Calculated properties

[r2SCAN+rVV10 with HSE06 band edges] HfSeS/GaGeTe van der Waals heterostructure: conduction band lineup (top layer measured from the bottom layer) = -0.925 eV
[r2SCAN] Ca3Au9Al2 (space group #71): 400–700 nm absorption cross section per volume of a sphere in water in the small-particle limit = 27 μm²/μm³, 700–1350 nm absorption cross section per volume of a sphere in water in the small-particle limit = 4.2 μm²/μm³